First-principles data

| Compound | Space group | System | Functional | Result |
|---|---|---|---|---|
| hexagonal HfNi5 | No. 191 | - | r2SCAN | ΔE_hull 68 meV/atom; cohesive energy of the solid 5.20 eV/atom; total density of states (TDOS) at EF 0.78 per eV per atom; bare Sommerfeld coefficient 11.10 mJ/(mol K²); theoretical density 10.57 g/cm^3; formation energy per atom including spin-orbit coupling -0.266 eV/atom |
| monoclinic YS2 | No. 12 | - | r2SCAN | S_vib(50 K) 6.3 J/(mol K); S_vib(100 K) 24.0 J/(mol K); S_vib(200 K) 59.4 J/(mol K); S_vib(298 K) 85.2 J/(mol K); S_vib(600 K) 134.7 J/(mol K); S_vib(1000 K) 172.2 J/(mol K) |
| B2 TaRu | No. 221 | - | PBEsol+DMFT | Sommerfeld coefficient 9.698 mJ/(mol K²) |
| triclinic RbSnSe2S | No. 2 | - | r2SCAN+rVV10 | S_vib(50 K) 42.0 J/(mol K); S_vib(100 K) 93.5 J/(mol K); S_vib(200 K) 164.5 J/(mol K); S_vib(298 K) 210.5 J/(mol K); S_vib(600 K) 295.5 J/(mol K); S_vib(1000 K) 359.0 J/(mol K) |
| tetragonal Zr2Ru5Si2Sb | No. 127 | - | r2SCAN | ΔE_hull 16 meV/atom; cohesive energy of the solid 6.18 eV/atom; total density of states (TDOS) at EF 0.32 per eV per atom; bare Sommerfeld coefficient 7.6 mJ/(mol K²); theoretical density 9.20 g/cm^3; formation energy per atom including spin-orbit coupling -0.698 eV/atom |
| tetragonal Sc4Pd15Bi | No. 123 | - | r2SCAN | ΔE_hull 1 meV/atom; cohesive energy of the solid 4.74 eV/atom; total density of states (TDOS) at EF 0.45 per eV per atom; bare Sommerfeld coefficient 21.2 mJ/(mol K²); theoretical density 10.31 g/cm^3; formation energy per atom including spin-orbit coupling -0.732 eV/atom |
| cubic LiFe2Si | No. 225 | - | PBEsol+DMFT | Sommerfeld coefficient 32.676 mJ/(mol K²) |
| NiBi3 | - | - | r2SCAN | ΔV/V on formation from the elements -8.64 %; enthalpy of formation 10.00 kJ/mol; energy relative to competing phases 10.00 kJ/mol; modulus of elasticity 25.300 GPa; bulk modulus (K) 22.2 GPa; isotropic shear modulus G 9.700 GPa |
| TiPt2Se6 | P-3m1 | at 8 GPa | PBEsol+DMFT | Sommerfeld coefficient 7.407 mJ/(mol K²) |
| Sc2CuGa8 | P4/mmm | - | r2SCAN | ΔE_hull 18 meV/atom; cohesive energy of the solid 3.53 eV/atom; total density of states (TDOS) at EF 0.34 per eV per atom; bare Sommerfeld coefficient 8.9 mJ/(mol K²); theoretical density 6.42 g/cm^3 |
| orthorhombic SiSeS | No. 46 | - | r2SCAN+rVV10 | S_vib(50 K) 15.0 J/(mol K); S_vib(100 K) 34.5 J/(mol K); S_vib(200 K) 65.7 J/(mol K); S_vib(298 K) 89.1 J/(mol K); S_vib(600 K) 136.8 J/(mol K); S_vib(1000 K) 174.0 J/(mol K) |
| Ti8C5O3 | R-3m | - | r2SCAN | ΔE_hull 5 meV/atom; cohesive energy of the solid 6.98 eV/atom; total density of states (TDOS) at EF 0.34 per eV per atom; bare Sommerfeld coefficient 13.0 mJ/(mol K²); theoretical density 5.10 g/cm^3 |
| monoclinic Lu6Ge4O17 | No. 13 | - | r2SCAN | S_vib(50 K) 46 J/(mol K); S_vib(100 K) 159 J/(mol K); S_vib(200 K) 381 J/(mol K); S_vib(298 K) 567 J/(mol K); S_vib(600 K) 967 J/(mol K); S_vib(1000 K) 1291 J/(mol K) |
| hexagonal RuO3(11-20) surface | No. 182 | t_film = 4.7 Å | PBEsol+DMFT | Sommerfeld coefficient 9.796 mJ/(mol K²) |
| MnGa2Al6 | P-6 | - | PBEsol+DMFT | Sommerfeld coefficient 9.441 mJ/(mol K²) |
| cubic Cu3MgCr4O12 | No. 204 | - | r2SCAN+U | ΔE_hull 71 meV/atom; total density of states (TDOS) at EF 0.53 per eV per atom; bare Sommerfeld coefficient 24.8 mJ/(mol K²); theoretical density 5.47 g/cm^3 |